Simulation summary

With r²SCAN with spin–orbit coupling, we obtain for inverse perovskite Ca3SnO (remark: The undoped crystal's own electrons and holes change the coefficient by 10 μV/K or more up to 10¹⁸ per cm³ at 300 K, up to 10¹⁹ at 600 K and up to 10¹⁹ at 900 K, and the second set's often at heavier doping and lower temperature too. Those values hang on the gap, and on giving electrons and holes the same relaxation time. r2SCAN usually makes a gap too narrow. HSE06 gives these bands a gap of 0.23 eV) an undoped Seebeck coefficient α at 600 K (scattering rate ∝ DOS) of 27 uV/K and an undoped Seebeck coefficient α at 900 K (scattering rate ∝ DOS) of 25 uV/K.
With r²SCAN with spin–orbit coupling, we obtain for Ge2AsS2 (C2/m) (remark: The undoped crystal's own electrons and holes change the coefficient by 10 μV/K or more up to 10²¹ per cm³ at 300 K, up to 10²¹ at 600 K and up to 10²¹ at 900 K, and the second set's often at heavier doping and lower temperature too. Those values hang on the overlap, and on giving electrons and holes the same relaxation time. r2SCAN can close a real gap. HSE06 gives these bands no gap) an undoped Seebeck coefficient α at 300 K (scattering rate ∝ DOS) of 2 uV/K, an undoped Seebeck coefficient α at 600 K (scattering rate ∝ DOS) of 4 uV/K and an undoped Seebeck coefficient α at 900 K (scattering rate ∝ DOS) of 5 uV/K.
With HSE06 with spin–orbit coupling, we obtain for HfBe5 (P6/mmm) an undoped Seebeck coefficient α at 300 K (scattering rate ∝ DOS) of -7 uV/K, an undoped Seebeck coefficient α at 600 K (scattering rate ∝ DOS) of -7 uV/K and an undoped Seebeck coefficient α at 900 K (scattering rate ∝ DOS) of -6 uV/K.
With HSE06 with spin–orbit coupling, we obtain for CaYCuTe3 (P21/m) an undoped Seebeck coefficient α at 600 K (scattering rate ∝ DOS) of -344 uV/K and an undoped Seebeck coefficient α at 900 K (scattering rate ∝ DOS) of -347 uV/K.
With HSE06 with spin–orbit coupling, we obtain for Y3GaC (Pm-3m) an undoped Seebeck coefficient α at 300 K (scattering rate ∝ DOS) of 22 uV/K, an undoped Seebeck coefficient α at 600 K (scattering rate ∝ DOS) of 18 uV/K and an undoped Seebeck coefficient α at 900 K (scattering rate ∝ DOS) of 5 uV/K.
With r²SCAN with spin–orbit coupling, we obtain for CaCuBi (P63/mmc) (remark: The undoped crystal's own electrons and holes change the coefficient by 10 μV/K or more up to 10²⁰ per cm³ at 300 K, up to 10²⁰ at 600 K and up to 10²⁰ at 900 K, and the second set's often at heavier doping and lower temperature too. Those values, of which some even have their sign reversed, hang on the overlap, and on giving electrons and holes the same relaxation time. r2SCAN can close a real gap) an undoped Seebeck coefficient α at 300 K (scattering rate ∝ DOS) of 50 uV/K, an undoped Seebeck coefficient α at 600 K (scattering rate ∝ DOS) of 67 uV/K and an undoped Seebeck coefficient α at 900 K (scattering rate ∝ DOS) of 59 uV/K.
Calculations on BaAgAs (P63/mmc) with r²SCAN with spin–orbit coupling (remark: The undoped crystal's own electrons and holes change the coefficient by 10 μV/K or more up to 10¹⁸ per cm³ at 600 K and up to 10¹⁹ at 900 K, and the second set's often at heavier doping and lower temperature too. Those values hang on the gap, and on giving electrons and holes the same relaxation time. r2SCAN usually makes a gap too narrow. HSE06 gives these bands a gap of 0.65 eV) yield an undoped Seebeck coefficient α at 300 K (scattering rate ∝ DOS) of -345 uV/K and an undoped Seebeck coefficient α at 900 K (scattering rate ∝ DOS) of 114 uV/K.
Calculations on Mg4SnGe (R-3m) with HSE06 with spin–orbit coupling yield an undoped Seebeck coefficient α at 300 K (scattering rate ∝ DOS) of 118 uV/K, an undoped Seebeck coefficient α at 600 K (scattering rate ∝ DOS) of 33 uV/K and an undoped Seebeck coefficient α at 900 K (scattering rate ∝ DOS) of 1 uV/K.
Calculations on 1T-PtS2 with HSE06 with spin–orbit coupling yield an undoped Seebeck coefficient α at 600 K (scattering rate ∝ DOS) of -495 uV/K and an undoped Seebeck coefficient α at 900 K (scattering rate ∝ DOS) of -156 uV/K.
With r²SCAN with spin–orbit coupling, we obtain for Nb2Ru3Sn2 (R3m) (remark: The undoped crystal's own electrons and holes change the coefficient by 10 μV/K or more up to 10¹⁸ per cm³ at 300 K, up to 10¹⁹ at 600 K and up to 10²⁰ at 900 K, and the second set's often at heavier doping and lower temperature too. Those values, of which some even have their sign reversed, hang on the gap, and on giving electrons and holes the same relaxation time. HSE06 gives these bands a gap of 0.69 eV) an undoped Seebeck coefficient α at 300 K (scattering rate ∝ DOS) of -394 uV/K, an undoped Seebeck coefficient α at 600 K (scattering rate ∝ DOS) of -242 uV/K and an undoped Seebeck coefficient α at 900 K (scattering rate ∝ DOS) of -174 uV/K.
Calculations on Ba5Sb2O2 (P4/mmm) with r²SCAN with spin–orbit coupling (remark: The undoped crystal's own electrons and holes change the coefficient by 10 μV/K or more up to 10¹⁸ per cm³ at 600 K and up to 10¹⁹ at 900 K, and the second set's often at heavier doping and lower temperature too. Those values hang on the gap, and on giving electrons and holes the same relaxation time. r2SCAN usually makes a gap too narrow. HSE06 gives these bands a gap of 0.68 eV) yield an undoped Seebeck coefficient α at 300 K (scattering rate ∝ DOS) of 57 uV/K, an undoped Seebeck coefficient α at 600 K (scattering rate ∝ DOS) of -19 uV/K and an undoped Seebeck coefficient α at 900 K (scattering rate ∝ DOS) of -58 uV/K.
With r²SCAN with spin–orbit coupling, we obtain for orthorhombic TiNiSi (remark: The undoped crystal's own electrons and holes change the coefficient by 10 μV/K or more up to 10²¹ per cm³ at 300 K, up to 10²¹ at 600 K and up to 10²¹ at 900 K, and the second set's often at heavier doping and lower temperature too. Those values, of which some even have their sign reversed, hang on the overlap, and on giving electrons and holes the same relaxation time. HSE06 gives these bands no gap) an undoped Seebeck coefficient α at 300 K (scattering rate ∝ DOS) of -29 uV/K, an undoped Seebeck coefficient α at 600 K (scattering rate ∝ DOS) of -30 uV/K and an undoped Seebeck coefficient α at 900 K (scattering rate ∝ DOS) of -26 uV/K.
Calculations on Pd5GaAs (P4/mmm) with r²SCAN with spin–orbit coupling (remark: The undoped crystal's own electrons and holes change the coefficient by 10 μV/K or more up to 10²⁰ per cm³ at 300 K, up to 10²¹ at 600 K and up to 10²¹ at 900 K, and the second set's often at heavier doping and lower temperature too. Those values hang on the overlap, and on giving electrons and holes the same relaxation time. r2SCAN can close a real gap) yield an undoped Seebeck coefficient α at 300 K (scattering rate ∝ DOS) of 9 uV/K, an undoped Seebeck coefficient α at 600 K (scattering rate ∝ DOS) of 17 uV/K and an undoped Seebeck coefficient α at 900 K (scattering rate ∝ DOS) of 22 uV/K.
Calculations on CuPt-ordered In2AsP with HSE06 with spin–orbit coupling yield an undoped Seebeck coefficient α at 600 K (scattering rate ∝ DOS) of -616 uV/K and an undoped Seebeck coefficient α at 900 K (scattering rate ∝ DOS) of -401 uV/K.
With HSE06 with spin–orbit coupling, we obtain for CdIn2Se4 (I-42m) an undoped Seebeck coefficient α at 900 K (scattering rate ∝ DOS) of -872 uV/K.
With HSE06 with spin–orbit coupling, we obtain for YbMgGa4 (P-6m2) an undoped Seebeck coefficient α at 300 K (scattering rate ∝ DOS) of 3 uV/K, an undoped Seebeck coefficient α at 600 K (scattering rate ∝ DOS) of 17 uV/K and an undoped Seebeck coefficient α at 900 K (scattering rate ∝ DOS) of 19 uV/K.